Calculated properties

FeV₂Te₄ in C2/m, no. 12; r2SCAN meta-GGA; volume of the conventional unit cell (14 atoms) 338.8 Å³
NbMo in Pm3̄m, no. 221; DFT (PBEsol); volume of the conventional unit cell 32.65 Å³; number of atoms in the cell 2; volume per atom 16.32 Å³
BeO in Pm-3n; r2SCAN meta-GGA; volume of the conventional unit cell 99.96 Å³; number of atoms in the cell 12; volume per atom 8.330 Å³
Sn2PbSiO8 in C2/m; r2SCAN meta-GGA; volume of the conventional unit cell (Z = 2) 271.4 Å³
Ga₂AlSb₃ in C222₁, no. 20; r2SCAN meta-GGA; volume of the conventional unit cell 697.3 Å³; number of formula units Z 4
CaZnSi in P6₃/mmc, no. 194; r2SCAN meta-GGA; volume of the conventional unit cell 126.2 Å³; number of atoms in the cell 6
CoGaNbO₆ in Pna2₁, no. 33; r2SCAN+U; volume of the conventional unit cell 357.5 Å³; number of atoms in the cell 36
ZrPdAl in P6₃/mmc, no. 194; r2SCAN meta-GGA; volume of the conventional unit cell 103.1 Å³; number of formula units Z 2
ScZr₆In in P6̄m2, no. 187; r2SCAN meta-GGA; volume of the conventional unit cell 184.3 Å³; number of formula units Z 1
Mn₂Fe₂HfZrSi₄ in C222, no. 21; r2SCAN+rVV10; volume of the conventional unit cell 283.2 Å³; number of formula units Z 2; volume per atom 14.16 Å³
Y3CuAg2Mg3 in P-62m; r2SCAN meta-GGA; volume of the conventional unit cell 204.6 Å³; number of formula units Z 1
Ba3Er2P4S16 in Pbcn; r2SCAN+rVV10; volume of the conventional unit cell 2448 Å³; number of atoms in the cell 100
Ag₃AsSe₃ in C2/c, no. 15; r2SCAN meta-GGA; volume of the conventional unit cell 1354 Å³; number of formula units Z 8; volume per atom 24.18 Å³
Pb5SnTe6 in P-3m1; DFT (PBEsol); volume of the conventional unit cell (Z = 1) 396.9 Å³
three-layer Aurivillius La₂Bi₂Ti₃O₁₂; HSE06 hybrid DFT; volume of the conventional unit cell 478.0 Å³; number of formula units Z 2
PtNi₂Cu₃ in Pm, no. 6; r2SCAN meta-GGA; volume of the conventional unit cell (6 atoms) 71.40 Å³
IrCu₃ in P6̄m2, no. 187; r2SCAN+SOC; volume of the conventional unit cell (Z = 1) 49.90 Å³; volume per atom 12.48 Å³
LuFe₄B in P6/mmm, no. 191; r2SCAN meta-GGA; volume of the conventional unit cell 152.8 Å³; number of formula units Z 2; volume per atom 12.73 Å³
Hf₂Ti₃N₅ in R3̄m, no. 166; DFT (PBE); volume of the conventional unit cell (hexagonal axes, 30 atoms) 314.7 Å³; volume per atom 10.49 Å³
CeZnSbO in P4/nmm, no. 129; r2SCAN meta-GGA; volume of the conventional unit cell (8 atoms) 167.8 Å³
Hg₂SeTe in R3m, no. 160; DFT-LDA; volume of the conventional unit cell (hexagonal axes) 713.8 Å³; number of formula units Z 6
Pb₄SnSSe₄ in R3m, no. 160; HSE06 hybrid DFT; volume of the conventional unit cell (hexagonal axes) 851.2 Å³; number of atoms in the cell 30
LiCdSb in F4̄3m, no. 216; r2SCAN meta-GGA; volume of the conventional unit cell 298.4 Å³; number of formula units Z 4; volume per atom 24.87 Å³
LaIn₂Bi in P4/mmm, no. 123; r2SCAN+rVV10; volume of the conventional unit cell 112.6 Å³; number of atoms in the cell 4
TaNbCN in P3m1, no. 156; WC; volume of the conventional unit cell (4 atoms) 53.60 Å³; volume per atom 13.40 Å³
Ba₂V₄Te₃O₁₈ in C2/c, no. 15; PBE+D3; volume of the conventional unit cell 1635 Å³; number of formula units Z 4
InGeP in R3m, no. 160; r2SCAN meta-GGA; volume of the conventional unit cell (hexagonal axes, Z = 6) 447.1 Å³
ScPd₅S in P4/mmm, no. 123; vdW-DF3-opt2; volume of the conventional unit cell 109.6 Å³; number of atoms in the cell 7
Co₂Ni₆Si₃Ge in P3m1, no. 156; DFT (PBEsol); volume of the conventional unit cell (12 atoms) 128.9 Å³
In2SeS in P-6m2; PBE+D4; volume of the conventional unit cell (8 atoms) 221.6 Å³; volume per atom 27.70 Å³
LaGaSe₃ in Pm3̄m, no. 221; DFT (PBE); volume of the conventional unit cell (Z = 1) 125.3 Å³
GeH₃BrClF in Pnma, no. 62; r2SCAN+D3(BJ); volume of the conventional unit cell 549.6 Å³; number of atoms in the cell 28